First-principles data

We ran r2SCAN+rVV10 on C13H15Cl4NO4 (P2_1, no. 4) and found that its energy above the convex hull is 245 meV per atom, its cohesive energy is 4.59 eV atom⁻¹ and its crystallographic density Dx is 1.63 g/cm^3.
When ordered Zr0.5Ti0.5PtPd2 (P4/mmm, no. 123) is calculated with rev-vdW-DF2, the V/N is 15.5 Å3/atom.